Simulation summary

compound & symmetry & theory & result \\
\hline
trigonal In5AlN3P3 & P3m1, no. 156 & WC & unit cell volume 235.8 Å³; number of atoms in the cell 12 \\
rhombohedral Ba2MgB2O6 & R-3m, no. 166 & SevenNet-l3i5+D3(BJ) (machine-learned potential) & unit cell volume (hexagonal axes) 415.7 Å³; number of formula units Z 3 \\
cubic Sc4P3Se & Pm-3m, no. 221 & SCAN+rVV10 & volume of the unit cell (Z = 1) 151.7 Å³; volume per atom 18.97 Å³ \\
FeSnSe2O6 & P-1 & r²SCAN+U+rVV10 & cell volume 1124 Å³; number of atoms in the cell 80 \\